{"formula": "Ag2MnSbSe4", "sg": "Pmn21", "case": "neutral Ag vacancy, 32-atom cell", "xc": "hybrid DFT (HSE06)", "net spin moment of the cell [μB]": 17.25, "largest spin moment on one atom [μB]": 4.460}
{"formula": "LiSrBO3", "sg": "P21/c", "case": "K substituting for Sr, 1 in 4", "xc": "PBEsol+D3(BJ)", "net spin moment of the cell [μB]": 0.992, "largest spin moment on one atom [μB]": 0.161}
{"formula": "Mo5 S3 Se7", "sg": "Cm, monoclinic", "case": "neutral Mo-site vacancy (site 5 of 5), supercell of 45 atoms", "xc": "TASK", "remark": "doubtful: the moment doesn't fit the electron count, so bands are partly filled on this k-mesh", "net spin moment of the cell [μB]": 0.997, "largest spin moment on one atom [μB]": 0.183}
{"formula": "Mg1 O2 V1", "sg": "C2/m, monoclinic", "case": "neutral vanadium-site vacancy, supercell of 32 atoms", "xc": "r²SCAN+D3(BJ)-ATM", "remark": "doubtful: the moment doesn't fit the electron count, so bands are partly filled on this k-mesh", "net spin moment of the cell [μB]": 2.623, "largest spin moment on one atom [μB]": 2.132}
{"formula": "sodium aluminum hexafluoride (Na₃AlF₆)", "sg": "P2₁/c, monoclinic", "case": "Ge replacing Al, 1 of 4 replaced", "xc": "DFT (r2SCAN)", "net spin moment of the cell [μB]": 1, "largest spin moment on one atom [μB]": 0.304}
{"formula": "Ba2 La1 O6 Ta1", "sg": "R-3, rhombohedral", "case": "Sr replacing La, 1 of 4 replaced", "xc": "DFT-PBEsol", "net spin moment of the cell [μB]": 1, "largest spin moment on one atom [μB]": 0.053}
{"formula": "alpha-diarsenic tritelluride", "case": "Nb replacing As (3-fold site), 1 of 12 replaced", "xc": "DFT (LDA)", "remark": "doubtful", "net spin moment of the cell [μB]": 0.463, "largest spin moment on one atom [μB]": 0.196}
{"formula": "Cl1 H1 Li2 O1", "sg": "P4mm, tetragonal", "case": "neutral Li-site vacancy, supercell of 40 atoms", "xc": "DFT (LDA)", "net spin moment of the cell [μB]": 0.956, "largest spin moment on one atom [μB]": 0.181}
{"formula": "Br6 La1 Rb1 Tl2", "sg": "R3, rhombohedral", "case": "Ba replacing Rb, 1 of 4 replaced", "xc": "DFT (r2SCAN)", "net spin moment of the cell [μB]": 1, "largest spin moment on one atom [μB]": 0.166}
{"formula": "hexagonal LaH3O3", "sg": "P63/m", "case": "neutral Li interstitial, 28-atom cell", "xc": "r²SCAN+D4", "net spin moment of the cell [μB]": 1, "largest spin moment on one atom [μB]": 0.027}
{"formula": "Al1 Hf1 Mn4", "sg": "F-43m, cubic", "case": "Fe replacing Mn, 1 of 16 replaced", "xc": "DFT (r2SCAN)", "remark": "doubtful: two programs disagree under PBEsol", "net spin moment of the cell [μB]": 8.391}
{"formula": "In2GaP3", "sg": "P-4m2", "case": "neutral Ga vacancy, 24-atom cell", "xc": "DFT (r2SCAN)", "remark": "doubtful: the moment doesn't fit the electron count, so bands are partly filled on this k-mesh", "net spin moment of the cell [μB]": 0.845, "largest spin moment on one atom [μB]": 0.355}
{"formula": "Br3 Fr1 Rb2", "sg": "P-3m1, trigonal", "case": "neutral Fr-site vacancy, supercell of 24 atoms", "xc": "DFT (r2SCAN)", "net spin moment of the cell [μB]": 1, "largest spin moment on one atom [μB]": 0.119}
{"formula": "YHBrI", "sg": "P63mc", "case": "S substituting for Br, 1 in 8", "xc": "r²SCAN+D3(BJ)", "remark": "doubtful: the moment doesn't fit the electron count, so bands are partly filled on this k-mesh", "net spin moment of the cell [μB]": 0.889, "largest spin moment on one atom [μB]": 0.235}
{"formula": "Cu2SnCl6", "sg": "R3", "case": "O substituting for Cl (site 2 of 2), 1 in 24", "xc": "r²SCAN+rVV10", "net spin moment of the cell [μB]": 0.997, "largest spin moment on one atom [μB]": 0.462}
{"formula": "Al3 B1 Ga2 N6", "sg": "R3, rhombohedral", "case": "neutral B-site vacancy, supercell of 48 atoms", "xc": "optB88-vdW", "net spin moment of the cell [μB]": 3, "largest spin moment on one atom [μB]": 0.427}
{"formula": "2H-copper aluminum dioxide", "sg": "P6₃/mmc, hexagonal", "case": "Ru replacing Al, dopant: Ru, 25%", "xc": "r²SCAN+rVV10", "net spin moment of the cell [μB]": 1, "largest spin moment on one atom [μB]": 0.815}
{"formula": "Fe1 Se1 Te1", "sg": "P2/m, monoclinic", "case": "Cl replacing Se, 1 of 8 replaced", "xc": "hybrid DFT (HSE06)", "net spin moment of the cell [μB]": 1, "largest spin moment on one atom [μB]": 0.813}
{"formula": "chalcopyrite silver indium disulfide", "sg": "I-42d, tetragonal", "case": "Lu replacing Ag, dopant: Lu, 25%", "xc": "B1WC", "remark": "doubtful", "net spin moment of the cell [μB]": 0.001}